Calculated properties

Crystal & Symmetry & Method & Result \\
\hline
LaYMn2Si4 & Pm & r2SCAN & logarithmic volume derivative of the magnetic moment 1.18; bulk modulus 90.3 GPa \\
FeRu3 & Pmmn & r2SCAN & logarithmic volume derivative of the magnetic moment 1.79; bulk modulus 268 GPa \\
C15 ScFe$_{2}$ & - & r2SCAN & logarithmic volume derivative of the magnetic moment 0.94; bulk modulus 112 GPa \\
tetragonal CrFe$_{2}$Ni$_{5}$ & I4/mmm, #139 & r2SCAN & logarithmic volume derivative of the magnetic moment 0.73; bulk modulus 191 GPa \\
Zr2CoSn2 & C2/m & r2SCAN & logarithmic volume derivative of the magnetic moment 2.24; bulk modulus 113 GPa \\
orthorhombic CuHfTiS$_{4}$ & Imma, #74 & r2SCAN & logarithmic volume derivative of the magnetic moment 2.49; bulk modulus 90.7 GPa \\
Y6RuSe5 & C2/m & r2SCAN & logarithmic volume derivative of the magnetic moment 1.57 \\
rhombohedral CrAl$_{5}$ & R$\bar{3}$c, #167 & r2SCAN & logarithmic volume derivative of the magnetic moment 5.88; bulk modulus 78.0 GPa \\